First-principles data

La2Mg4NiRu (Amm2), 99Ru Mössbauer spectrum
functional: r²SCAN
Ru IS vs. Ru metal: -0.07 mm/s
Ru Mössbauer quadrupole coupling constant e²qQ: -1.03 mm/s
main component Vzz of the EFG tensor at Ru: -13.4 ×10²¹ V/m²
electric field gradient asymmetry η at the ruthenium nucleus: 0.18